Formula & Space group & Theory & Result \\
\hline
cubic intermetallic MgIrPtGa & F-43m & PBE & enthalpy of formation -0.56 eV per atom \\
Mo6ReMn & I4/mmm & r²SCAN & ρ 11.11 g/cm^3; cohesive energy of the solid 5.53 eV per atom; DOS(EF) 0.61 per eV per atom \\
trigonal barium erbium niobium oxide Ba20Er9NbO36 & P-3 & r²SCAN & ρ 6.93 g/cm^3; decomposition energy (negative if stable) 31 meV/atom \\
trigonal ordered In0.5Al0.5Sb & P3m1 & PBEsol & hole conductivity effective mass (directional harmonic mean) 0.085 m0 \\